formula, space group, theory, result
Mg3Ga2Se6, C2, HSE06, cell volume V (22 atoms) 573.3 Å³
cubic KBaAs, F-43m, r2SCAN+rVV10, unit-cell volume (Z = 4) 466.8 Å³; volume per atom 38.90 Å³
Ta5Pd, P4/mmm, PET-OMat-S (machine-learned potential), cell volume 106.7 Å³; number of formula units Z 1
orthorhombic ScPb, Cmcm, r2SCAN, unit cell volume (8 atoms) 201.3 Å³
orthorhombic BaZn, Cmcm, N12, unit cell volume (Z = 4) 276.5 Å³
orthorhombic PtP2O6, Pmna, r2SCAN, conventional cell volume 245.0 Å³; number of formula units Z 2
monoclinic TaW3, P2/m, rMS-RPBEl, cell volume V 64.78 Å³; number of atoms in the cell 4
tetragonal CaCoNiSi2, P42/mmc, MACE-MPA-0 (machine-learned potential), unit-cell volume (10 atoms) 152.5 Å³
tetragonal Tl3Zn2F7, I4/mmm, r2SCAN, volume of the conventional unit cell (24 atoms) 375.4 Å³
LuAgSe2, P212121, PBEsol, cell volume (Z = 4) 366.0 Å³; volume per atom 22.88 Å³
orthorhombic titania (TiO2), Pnma, r2SCAN, volume of the unit cell 197.2 Å³; number of formula units Z 4
cubic titanium monoxide (TiO), Pm-3m, AM05, volume of the unit cell (Z = 3) 66.00 Å³; volume per atom 11.00 Å³
orthorhombic W2IrNi, Pmmm, PBEsol, conventional cell volume 55.70 Å³; number of formula units Z 1; volume per atom 13.93 Å³
cubic Sn3PbS4, Pm-3m, PBEsol, volume of the conventional unit cell (Z = 1) 193.4 Å³
cubic W6GaAl, Pm-3, PBEsol, unit-cell volume 121.6 Å³; number of atoms in the cell 8
trigonal Cu2PI, P3m1, PBEsol+D3(BJ), volume of the conventional unit cell 81.88 Å³; number of formula units Z 1; volume per atom 20.47 Å³
full-Heusler Co2VSi, -, r2SCAN, unit-cell volume (Z = 4) 178.6 Å³; volume per atom 11.16 Å³
PtPBr, P3m1, PBE+D3(BJ), cell volume V (Z = 1) 63.02 Å³
Al2Ga2Sb3P, Cmm2, r2SCAN+rVV10, volume of the conventional unit cell (16 atoms) 424.5 Å³
tetragonal gadolinium dicarbide (GdC2), I4/mmm, "PET-OMATPES (a learned potential that was trained on r2SCAN), at its own relaxed structure and not DFT's", unit cell volume (6 atoms) 86.76 Å³
rhombohedral BiSb3Te3, R3m, r2SCAN+rVV10, unit cell volume (hexagonal axes) 690.9 Å³; number of atoms in the cell 21
AgAu7CuSn2, Cm, PET-OMat-S (machine-learned potential), unit cell volume (Z = 2) 423.6 Å³
Si16BC14N, I-42m, r2SCAN, unit-cell volume 666.2 Å³; number of atoms in the cell 64
K2MgGeTe4, I-42m, r2SCAN+rVV10, unit cell volume (Z = 2) 522.1 Å³; volume per atom 32.63 Å³